Calculated properties

We ran SevenNet-l3i5 (machine-learned potential) on LuLaTa2O8 (P2) and found that its polycrystalline shear modulus in the Voigt-Reuss-Hill approximation is 39.93 GPa, its VRH Young's modulus is 106.0 GPa, its isotropic Poisson ratio (VRH) is 0.327, its polycrystalline longitudinal elastic wave velocity v_l is 4.308 km/s, its transverse sound velocity v_t of the polycrystalline aggregate is 2.184 km/s and its Θ_D (elastic) is 307.7 K. We ran r2SCAN+rVV10 on Na2CdSn (P63/mmc) and found that its net magnetic moment μ is 0.00 Bohr magnetons per atom. When Ca2Mg2Cd (I4/mmm) (wavelength: 532, thickness: 10) is calculated with PBEsol, for the best-conducting or the mean polarisation, the lowest plasmon resonance energy (max-conductivity or avg. polarization) is 9.76 eV. When Pt2GeSiSe2 (R3) is calculated with r2SCAN+rVV10, averaged at 300 K, the average effective mass of holes is 0.36 m0.